{"formula": "Ag₂CaF₈", "sg": "I422", "case": "temp. 300 K", "xc": "DFT-r2SCAN", "median free path (heat carriers) [nm]": 13, "median speed (heat carriers) [km/s]": 1.9, "median lifetime (heat carriers) [ps]": 6.3}